First-principles data

Sc2MnNbO7 (Cm) by PBEsol -> frequency of the lowest Γ-point optical mode (negative values denote imaginary frequencies) 88.76 cm-1
rhombohedral Sr3ZnPdO6 (strontium zinc palladium oxide) (R-3c), point defect H_i by r2SCAN with HSE06 band edges -> trap level Et − Ev (+1/0) 2.47 eV, trap depth Ec − Et (+1/0) 1.36 eV, trap level Et − Ev (0/−1) 3.00 eV, trap depth Ec − Et (0/−1) 0.83 eV
orthorhombic Ni2Ta11Se8 (nickel tantalum selenide) (Pnnm) by r2SCAN -> nickel electric field gradient (Vzz) -2.33 ×10²¹ V/m², asymmetry parameter η of the Ni EFG tensor 0.59, magnitude of the Ni quadrupole coupling constant 9.11 MHz, position of the highest-frequency peak in the nickel NQR spectrum 4.81 MHz
monoclinic CuZn2IrO6 (copper zinc iridium oxide) (P21/c) by r2SCAN -> mn* at 14° to the bc-plane normal 2.1 mₑ, effective mass of electrons at an angle of 14° to the crystallographic c axis 5.9 mₑ, conduction-band effective mass along b 6.8 mₑ
baddeleyite-type TiO2 (P21/c) by HSE06 -> formation enthalpy -3.14 eV atom⁻¹; vs lab value: TiO2 (phase not stated): formation enthalpy -939.7 kJ/mol (298.15 K)
Ti2B2C (R-3m) by r2SCAN -> compression modulus 257 GPa
NiPaIrO6 (P42nm) by r2SCAN+U -> formation energy relative to the convex hull 97 meV/atom, density ρ 8.77 g/cm^3, SOC-corrected formation energy -2.131 eV atom⁻¹
amorphous Ta0.6Sm0.4O2.1 on GaN by r2SCAN with hybrid band edges (remark: a learned potential made the glass; 4f levels left out) -> valence-edge offset (hole barrier) 1.086 eV